Calculated properties

zircon-type tantalum orthoborate was studied in r²SCAN, where its unit-cell volume equals 212.2 Å³ and its number of formula units Z equals 4.
Within r²SCAN+rVV10, H$_{2}$Ba$_{2}$SOI$_{2}$ in Cm is found to have a unit-cell volume (16 atoms) of 421.5 Å³.
Within r²SCAN, AgNb$_{3}$O$_{8}$ in Ibam is found to have a unit-cell volume (Z = 4) of 540.0 Å³.
LaScOs in P4/nmm was studied in HSE06, where its unit-cell volume (Z = 2) equals 139.7 Å³.
Within rev-vdW-DF2, WC (tungsten monocarbide) in F$\bar{4}$3m is found to have a unit-cell volume (Z = 4) of 102.7 Å³.
NaNCO in R3m was studied in LAK, where its unit-cell volume (hexagonal axes, 12 atoms) equals 159.4 Å³.
Within r²SCAN, KCrVOS$_{2}$ in Imma is found to have a unit-cell volume (Z = 4) of 431.5 Å³.
YNb3O6 in P6322 was studied in r²SCAN, where its unit-cell volume (20 atoms) equals 255.2 Å³.
Within GGA-PBEsol, AsSeO in I4/mmm is found to have a unit-cell volume of 194.4 Å³ and a number of formula units Z of 4.
Within r²SCAN, Cd2HgTe3 in P3m1 is found to have a unit-cell volume of 212.2 Å³ and a number of atoms in the cell of 6.
Within optB88-vdW, Pt3NiGeSi3 in Pm is found to have a unit-cell volume (Z = 1) of 122.4 Å³ and a volume per atom of 15.30 Å³.
Within r²SCAN+rVV10, CuSe (cupric selenide) in P$\bar{6}$m2 is found to have a unit-cell volume (Z = 3) of 117.5 Å³.
MgCu$_{2}$Ga in P6$_{3}$/mmc was studied in r²SCAN, where its unit-cell volume (Z = 2) equals 117.3 Å³.
Within r²SCAN+U, CuBe$_{4}$AlO$_{6}$ in P6$_{3}$/mmc is found to have a unit-cell volume of 187.4 Å³ and a number of formula units Z of 2.
InAl$_{3}$AsSb$_{3}$ in R3m was studied in MS0, where its unit-cell volume (hexagonal axes, 24 atoms) equals 705.4 Å³.
Within r²SCAN, Co2Pt3 in I4/mmm is found to have a unit-cell volume (10 atoms) of 137.5 Å³ and a volume per atom of 13.75 Å³.